Within GW (G0W0 from r²SCAN), the neutral hydrogen interstitial in sodium trithiophosphate (Na₃POS₃) (space group Cmc2₁, orthorhombic) (32 atoms/cell) is found to have a calculated ε(lowest unoccupied) − ε(highest occupied) of 2.284 eV. Within r²SCAN+rVV10 shifted to the HSE06 gap, C₁₄H₁₅BrO₄S (space group P1̄, triclinic) is found to have a threshold energy for direct absorption of 1 per micrometer of 4.56 eV, a calculated onset–gap separation (E_onset − E_gap) of 0.06 eV, a threshold energy for direct absorption of 10 per micrometer of 4.60 eV, an α_dir(589 nm) of 0.00 per μm and an ideal solar cell efficiency for a 0.5 μm thick absorber with direct absorption only of 0.0 %. Within SevenNet-l3i5 (machine-learned potential), PuCl3 (space group P63/mmc) (remark: doubtful: the cell is unstable against strain in DFT) is found to have a c11 of 25.36 GPa, a c12 of 66.99 GPa, a c13 of 28.16 GPa, a c33 of 130.8 GPa and a c44 of 11.53 GPa. Carbon replacing nitrogen paired with oxygen replacing nitrogen in cubic boron nitride was studied in PBE0, where its ε(0/+1) − Ev equals 0.65 eV. Within r²SCAN + spin-orbit coupling, Cs₂Li₂HfTe₄ (space group C222, orthorhombic) is found to have an electronic band gap at the r2SCAN+SOC level of 2.11 eV. SrZr₃N₄ (space group R3̄m, rhombohedral) was studied in r2SCAN meta-GGA, where its Zr–N nearest-neighbor distance equals 2.23 angstrom and its Sr–N nearest-neighbor distance equals 2.62 angstrom. Within r²SCAN with HSE06 band edges, aluminum replacing titanium in Ti₃O₃N₂ (space group Cmcm, orthorhombic) (Wyckoff 4c, x = 0, y = 0.2, z = 0.25, at equilibrium with the competing phases the host would decompose into) (remark: further charges may be stable) is found to have an E_f(q = 0, EF = E_VBM) of 2.59 eV and an E_f(q = -1, EF = E_VBM) of 2.68 eV. Within r2SCAN meta-GGA, CaMg₂Cu₃ (space group P6₃/mmc, hexagonal) is found to have a magnitude of CQ(Mg) of 4.97 MHz and a highest pure quadrupole resonance frequency of magnesium of 1.49 MHz. LiCu₃ (space group Pm3̄m, cubic) was studied in r²SCAN+SOC (remark: doubtful: the k-mesh, or the interpolation on it, may be too coarse), where its density of states within about 0.2 eV of the Fermi energy equals 0.331 states/eV per atom and its average Fermi velocity equals 7.747 10⁵ m/s. YWC₂ (space group Pnma, orthorhombic) was studied in r²SCAN + spin-orbit coupling (remark: The undoped crystal's own electrons and holes change the coefficient by 10 μV/K or more up to 10²¹ per cm³ at 300 K, up to 10²¹ at 600 K and up to 10²¹ at 900 K, and the second set's often at heavier doping and lower temperature too. Those values, of which some even have their sign reversed, hang on the overlap, and on giving electrons and holes the same relaxation time. r2SCAN can close a real gap. HSE06 gives these bands no gap), where its intrinsic c-axis conductivity per unit relaxation time (σc/τ) at room temperature equals 180 ×10¹⁸ per Ω m s, its intrinsic c-axis conductivity per unit relaxation time (σc/τ) at T = 600 K equals 180 ×10¹⁸ per Ω m s and its intrinsic c-axis conductivity per unit relaxation time (σc/τ) at T = 900 K equals 180 ×10¹⁸ per Ω m s. Within r²SCAN+rVV10, Ba2HoInSe5 (space group Cmc21) (remark: 4f levels left out) is found to have a linear pressure coefficient of Eg of -17.4 meV/GPa, a calculated V(dE_g/dV) of 0.70 eV, a calculated rate of change of the minimum vertical gap with the natural logarithm of volume of 0.70 eV and a B of 40.1 GPa. Ta₄N₅ (space group I4/m, tetragonal) (compare: mixture) was studied in BEEF-vdW, where its DFT formation energy E_form (BEEF-vdW) equals -0.998 eV/atom, its Bayesian error estimate for the energy of formation (BEEF-vdW) equals 0.218 eV/atom, its spread in the energy relative to the mixture of competing phases equals 34 meV atom⁻¹ and its fraction of the ensemble in which it is lower in energy than the mixture of competing phases equals 12 %.